At the r2SCAN level, SrCuAl2Si (space group I4mm, no. 107) shows a theoretical band gap of 0.00 eV.

At the r²SCAN+rVV10 level, Mg6Sb5 (space group R-3c, no. 167) shows a mean Bader charge (Mg) of 1.53 e and a mean Bader charge (Sb) of -1.84 e.

At the r2SCAN level, AgIr2S4 (space group Fd-3m) shows an interband ε2 (0.5 eV) of 29, an interband ε2 (0.75 eV) of 5.5, an interband ε2 (1 eV) of 2.5, an interband ε2 (1.25 eV) of 2.1, an interband ε2 (1.5 eV) of 7.2 and an interband ε2 (2 eV) of 3.5.

According to r²SCAN+rVV10, orthorhombic Ca2SnO4(111) covered by hexagonal NbN(10-10) has a shortest distance across of 1.90 Å and an interface dipole of 2.65 eV.

At the r2SCAN level, a (02-21)-oriented surface of InF3 (indium(III) fluoride) (space group R-3c, no. 167) shows a surface energy of 0.78 J/m².

According to r2SCAN, TiNb5In2 (space group I4/mmm, no. 139) (remark: without LO-TO splitting) has a highest zone-center phonon frequency of 243 cm⁻¹.

According to PBEsol, Zn6HgS6Se (space group R3m, no. 160) has a lowest optical phonon at the zone centre (negative if imaginary) of 23.83 cm⁻¹.

According to r²SCAN+rVV10, CaFeC (space group P4/nmm, no. 129) has a volume of 16.0 Å³ per atom.

At the HSE06 level, BaSrZrTaO6 (space group I-4m2, no. 119) shows a theoretical band gap of 0.00 eV.

According to HSE06 + spin-orbit coupling, electrons in Ca3CrN4 (space group Pnma, no. 62) has a Seebeck coefficient at 600 K (doping 1e+18 per cm³) of -662 μV/K, a Seebeck coefficient at 600 K (doping 1e+19 per cm³) of -464 μV/K, a Seebeck coefficient at 600 K (doping 1e+20 per cm³) of -269 μV/K and a Seebeck coefficient at 600 K (doping 1e+21 per cm³) of -105 μV/K.

At the r²SCAN shifted to the HSE06 gap level, Mn2ZrS4 (space group P4_122, no. 91) shows a theoretical onset above band gap of 0.54 eV, an onset of direct absorption at 10 per μm of 2.61 eV, a direct absorption at 589 nm of 2.9 per μm and an efficiency of an ideal solar cell 0.5 μm thick by direct absorption of 18.6 %.

According to r²SCAN+rVV10 with HSE06 band edges, hexagonal Ti(0001)/rhombohedral MgTiO3(0001) (remark: this method failed a lab check: a barrier's change between two metals on one substrate) has an electron barrier of 0.555 eV and a hole barrier of 4.71 eV.

At the r2SCAN level, Y3RhO6 (space group R-3, no. 148) shows a distance to the next valence band of 0.00 eV.

According to PET-OMat-S (machine-learned potential), Zr2Ti2Mn3Rh (space group P4/mmm, no. 123) (superlattice, 4/4 stacking) (remark: doubtful: it relaxed to a cell whose proportions differ from the given one's by over 8%) has a volume of 15.2 Å³ per atom.

At the PBEsol level, YPt3B2 (space group P6/mmm, no. 191) shows a volume of 13.8 Å³ per atom.

At the r2SCAN level, cristobalite-type phosphoryl nitride (space group I2_12_12_1, no. 24) (at a temperature of 600 K) shows a median free path (heat carriers) of 20 nm, a median speed (heat carriers) of 5.3 km/s and a median lifetime (heat carriers) of 3.7 ps.

At the r2SCAN level, Mg2ScCr3S8 (space group R-3m, no. 166) shows an isochoric specific heat at 298 K of 0.606 J/(g K).

According to TASK, a (010)-oriented surface of γ-caesium lead iodide (t_film = 9.5 Å) has a surface electron affinity of 1.93 eV.

At the r2SCAN level, CeCo2P2 (space group I4/mmm, no. 139) shows a bulk modulus of 138 GPa.

According to r²SCAN + spin-orbit coupling, VNi14Al (space group P4/mmm, no. 123) has a magnetic anisotropy constant of 0.34 MJ/m³, a magnetic anisotropy energy of 0.028 meV per magnetic atom, a magnetic anisotropy field of 1.9 T, a magnetic hardness parameter of 1.50, a bound on the energy product of 38 kJ/m³ and a spin magnetisation of 0.44 T.

According to r²SCAN+rVV10 with HSE06 band edges, a Te-on-Ga antisite (Te(Ga)) in Ga2TeSe2 (space group I4_1md, no. 109) (remark: further charges may be stable; From another starting structure this defect rearranged the whole cell, so a lower form exists, its energies are upper limits, and its levels may be wrong) has a unpaired electrons (charge +1) of 0.00, a unpaired electrons (charge 0) of 1, a unpaired electrons (charge -1) of 0.00 and a unpaired electrons (charge -3) of 0.00.

At the HSE06 level, Zn2NF (zinc nitride fluoride) (space group I-42d, no. 122) shows a theoretical least direct gap of 2.42 eV.

According to r2SCAN, LaIr2Si (space group I4_1/amd, no. 141) has a field gradient Vzz (La) of -5.07 ×10²¹ V/m², a quadrupole coupling size (La) of 25.2 MHz, a highest NQR line (La) of 5.34 MHz, a field gradient Vzz (Si) of -1.99 ×10²¹ V/m² and a field gradient's asymmetry (Si) of 0.14.

According to r²SCAN+U+rVV10, arupite (Ni3(PO4)2·8H2O) (at a temperature of 300 K) has a median speed (heat carriers along the best direction) of 2.9 km/s.

According to HSE06, P incorporated on the Si sublattice complexed with N incorporated on the O sublattice (P(Si)–N(O)) in hafnon (hafnium orthosilicate) (remark: N_O–P_Si(+6) may not be converged; the host may rearrange around N_O–P_Si(+6); N_O(+5) may not be converged; the host may rearrange around N_O(+5)) has a binding energy (positive if they attract) (N_O(+5) + P_Si(+1) → N_O–P_Si(+6)) of -1.40 eV.

According to r²SCAN+U+rVV10, Tl3WBr6 (space group P2_1/c, no. 14) has a mean Bader basin volume (Tl) of 31.3 Å³, a mean Bader basin volume (W) of 16.3 Å³ and a mean Bader basin volume (Br) of 35.5 Å³.

According to r2SCAN, Y2AsSe (space group R-3m, no. 166) has a width of hyperbolic range of 0.00 eV and a mean interband ε2 from 800 to 2500 nm of 2.6.

At the r²SCAN+rVV10 level, InSeS (space group P2_1/c, no. 14) (at a temperature of 600 K) shows a frequency below which heat is carried in 100 nm grains (50%) of 38 cm-1 and a frequency below which heat is carried in 100 nm grains (90%) of 98 cm-1.

At the revTPSS level, IrSi64 (space group R-3m, no. 166) shows a net magnetic moment of 0.00 μB per atom.

At the HSE06 level, Li on Al's site next to a vacancy of N in wurtzite AlN (space group P63mc) shows a binding energy (positive if they attract) (Fermi level at the valence band's top) of 1.44 eV, a binding energy (positive if they attract) (Fermi level at mid-gap) of 2.25 eV, a binding energy (positive if they attract) (Fermi level at the conduction band's bottom) of -0.01 eV and a binding energy (positive if they attract) (between neutral defects) of 5.65 eV.

According to r2SCAN, TiNiCuAl (space group F-43m, no. 216) (-0.5% (001) biaxial strain) has a volume of 12.8 Å³ per atom.

At the r2SCAN level, CaY3Ag2 (space group Pmc2_1, no. 26) shows a plasma frequency of 2.00 eV, a rms Fermi velocity of 2.16 ×10⁵ m/s, a resistivity times mean free path of 29.1 ×10⁻¹⁶ Ω m², a lowest plasma frequency of 1.39 eV, a highest plasma frequency of 2.82 eV and a resistivity times mean free path along best axis of 15.6 ×10⁻¹⁶ Ω m².